Computed values

Crystal	Symmetry	System	experimental value	Functional	Remark	Result
Ca<sub>2</sub>Sr<sub>3</sub>Si<sub>2</sub>N<sub>6</sub>	#15	-	-	r²SCAN	-	avg. Bader vol. (Sr) 17.9 Å^3; avg. Bader vol. (Ca) 13.2 Å^3; avg. Bader vol. (Si) 3.5 Å^3; avg. Bader vol. (N) 19.2 Å^3
MgAlScCd	I4/mmm	-	-	LAK	-	density of states N(E) averaged over approximately E<sub>F</sub> ± 0.4 eV 0.384 states/eV per atom
Zr<sub>3</sub>GeN	#63	substitutional carbon impurity at the nitrogen site, substitution level 1/6	-	r²SCAN+D3(BJ)-ATM	-	ΔE<sub>sub</sub> 1.9 eV
SrC<sub>2</sub>-II	#15	-	-	r²SCAN	-	elastic tensor component C<sub>44</sub> 43.0 GPa; elastic tensor component C<sub>55</sub> 12.7 GPa; elastic tensor component C<sub>66</sub> 17.0 GPa; elastic tensor component C<sub>15</sub> -1.1 GPa; elastic tensor component C<sub>25</sub> 11.0 GPa; elastic tensor component C<sub>35</sub> 7.4 GPa
PbCa<sub>2</sub>F<sub>6</sub>	#174	-	-	r²SCAN+rVV10	-	formation energy from the elements -3.7 eV/atom
MgNiBN	P4/nmm	-	-	r²SCAN	-	V<sub>zz</sub> at the N nucleus -2.01 ×10²¹ V/m²; electric field gradient asymmetry η at the nitrogen nucleus 0.00; absolute value of the nuclear quadrupole coupling constant of nitrogen 0.996 MHz; highest zero-field quadrupole resonance frequency of the N nuclei 0.747 MHz
CoCaSb<sub>2</sub>	#129	at a pressure of 8 GPa	-	PBEsol	-	volume 20 Å3/atom
K<sub>2</sub>Mn<sub>3</sub>V<sub>2</sub>O<sub>11</sub>C	#176	-	-	r²SCAN+U shifted to the HSE06 gap	-	ordinary refractive index at 589 nm 2.01; refractive index for 589 nm light polarised parallel to the c-axis 2.02
Na<sub>2</sub>MnPO<sub>4</sub>F	#14	-	-	r²SCAN+U	-	avg. Bader vol. (Na) 8.2 Å^3; avg. Bader vol. (Mn) 10.4 Å^3; avg. Bader vol. (P) 2.8 Å^3; avg. Bader vol. (O) 16.4 Å^3; avg. Bader vol. (F) 12.6 Å^3
SnNi<sub>2</sub>O<sub>5</sub>	#10	-	-	r²SCAN+U+rVV10	the magnetic order is undecided	site magnetic moment (max.) 1.66 μ_B; volume magnetization μ<sub>0M</sub> 0.03 T; energy of the lowest non-ferromagnetic order relative to the ferromagnetic state -101 meV per magnetic atom
Ca3As4	Fdd2	(130) surface, ending in 2 As over 3 Ca, from the bulk band edges	-	r²SCAN+rVV10	-	surface ionisation energy 4.2 eV
Te<sub>2</sub>O<sub>3</sub>F<sub>2</sub>	#2	(1-10)-oriented surface, terminated by O over O and TeF, from the bulk band edges	-	r²SCAN+rVV10	-	surface electron affinity χ 2.9 eV
CuNbN2	R-3m	holes	-	r²SCAN+SOC	The undoped crystal's own electrons and holes change the coefficient by 10 μV/K or more up to 10¹⁸ per cm³ at 600 K and up to 10¹⁹ at 900 K, and the second set's often at heavier doping and lower temperature too. Those values hang on the gap, and on giving electrons and holes the same relaxation time. r2SCAN usually makes a gap too narrow. HSE06 gives these bands a gap of 1.12 eV	peak relaxation-time-normalized power factor at 300 K with S at least 100 μV K⁻¹ in absolute value 3.9 ×10¹⁰ W/(m K² s)
Y<sub>2</sub>SmLi<sub>3</sub>Se<sub>6</sub>	#12	-	-	r²SCAN	-	hole effective mass m<sub>h</sub>* normal to the (001) plane 0.35 m_0; m<sub>h</sub>* (∥ b) 1.9 m_0; hole effective mass along the a axis 1.9 m_0
zircon-type ZrSiO<sub>4</sub>	-	substitutional aluminum impurity at the silicon site complexed with a substitutional aluminum impurity at the silicon site	-	HSE06	Al_Si–Al_Si(+2) can rearrange into a lower defect; the host may rearrange around Al_Si–Al_Si(+2); the host may rearrange around Al_Si–Al_Si(+1)	E(+/2+) - E<sub>VBM</sub> 0.02 eV; E<sub>CBM</sub> - E(+/2+) 6.43 eV
Sn<sub>3</sub>BaGe	#8	-	-	r²SCAN	-	optical absorption per unit volume of a small spherical particle in water between 400 and 700 nm 13 μm²/μm³; optical absorption per unit volume of a small spherical particle in water between 700 and 1350 nm 3.6 μm²/μm³
SnPbS<sub>2</sub>	#38	biaxially strained by -1% in the (001) plane	-	rVV10	-	hole conductivity effective mass (directional harmonic mean) 0.207 m_0; elastic strain energy 2.085 meV atom⁻¹; avg. in-plane stress (+ = tension) -1.260 GPa
Mo<sub>2</sub>PuNaO<sub>8</sub>	#82	-	-	r²SCAN shifted to the HSE06 gap	-	computed blueshift of the absorption onset from the bandgap 0.09 eV; direct-transition absorption onset at α = 10 × 10⁴ cm⁻¹ 2.96 eV; α<sub>direct</sub> at λ = 589 nm 0.00 per μm; ideal PCE at 0.5 μm absorber thickness (direct transitions only) 11.9 %
GaCa<sub>6</sub>N<sub>5</sub>	#193	nitrogen on the gallium site	-	r²SCAN with HSE06 band edges	further charges may be stable	E(+/2+) - E<sub>VBM</sub> 1.53 eV; E<sub>CBM</sub> - E(+/2+) 0.10 eV; E(0/+) - E<sub>VBM</sub> 1.60 eV; E<sub>CBM</sub> - E(0/+) 0.03 eV
Al<sub>3</sub>IrLa	#107	-	-	HSE06	-	lowest zone-center optical phonon frequency (negative if imaginary) 69.51 cm-1
Ga2PSb	R3m	-	-	revPBE0+SOC	-	computed E<sub>gap</sub> 0.7 eV
Pt<sub>4</sub>Mg<sub>3</sub>Sc<sub>2</sub>	#12	-	-	r²SCAN	-	hyperbolic bandwidth 0.00 eV; average imaginary part of the interband relative permittivity (800–2500 nm) 49
rutile-type NiF<sub>2</sub>	-	-	-	r²SCAN+U	-	rms thermal displacement of Ni atoms parallel to c at 298 K 0.067 Å; rms vibrational amplitude of nickel in a direction perpendicular to c at 298 K 0.074 Å; rms thermal displacement of F atoms parallel to c at 298 K 0.083 Å; rms vibrational amplitude of fluorine in a direction perpendicular to c at 298 K 0.101 Å
SrNiUS4	P21/m	-	-	r²SCAN	-	N(E<sub>F</sub>) 0.56 per eV per atom
GaHf<sub>3</sub>CN	#164	-	-	r²SCAN	-	average imaginary part of the interband relative permittivity (800–2500 nm) 34
VPbCaCl<sub>6</sub>	#163	-	-	r²SCAN+SOC	-	magneto-crystalline anisotropy energy density K<sub>MCA</sub> -0.034 MJ/m³; magnetic anisotropy ΔE -0.051 meV per magnetic atom
MoB<sub>2</sub>	#194	-	MoB2 (phase not stated): Debye temperature = 534 K (calorimetric, low-temperature heat capacity)	r²SCAN	metallic, and in good metals electrons carry most of the heat	Pugh's ductility index (B/G) 1.32; v<sub>l</sub> 9.37 km s⁻¹; transverse elastic wave velocity v<sub>t</sub> 5.75 km s⁻¹; Debye velocity 6.35 km s⁻¹; Θ<sub>D</sub> 904 K; amorphous limit of the lattice thermal conductivity 2.7 W/(m·K)
V<sub>4</sub>AcGd<sub>3</sub>O<sub>16</sub>	#21	-	-	r²SCAN	-	V<sub>zz</sub> at the Ac nucleus 8.56 ×10²¹ V/m²; electric field gradient asymmetry η at the actinium nucleus 0.68
thallium tin vanadium fluoride TlSnVF6	P1	-	-	r²SCAN+U	-	onset of opposite-spin states below the top of the valence band 1.26 eV; E<sub>CBM</sub>(opposite spin) − E<sub>CBM</sub> 1.22 eV
Na<sub>3</sub>H<sub>2</sub>F	#15	-	-	r²SCAN	-	formation energy from the elements -1.2 eV/atom
W<sub>3</sub>NbTa<sub>4</sub>	#47	-	-	r²SCAN	-	shear modulus μ 63.3 GPa; E 174 GPa; Poisson ratio 0.38; theoretical density 16.6 g/cm³; bulk modulus under hydrostatic loading 238 GPa; Ranganathan–Ostoja-Starzewski anisotropy index 0.14
I4mm BaSrTi2O6(110) [perovskite (100)] on R-3 BiI3(01-12)	-	-	-	r²SCAN+rVV10 with HSE06 band edges	-	valence band step from the substrate to the film -1.73 eV